DFT results

We ran DFT-r2SCAN on Co₃OsIr₂ in Amm2 and found that its computed band gap is 0.00 eV. We ran DFT-HSE06 on Hg₄OF₆ in P6₃mc and found that its computed band gap is 1.79 eV.